Simulation summary

Within hybrid DFT (HSE06), Sr$_2$GdBiO$_6$ [P2$_1$/c] is found to have a computed band gap of 3.6 eV.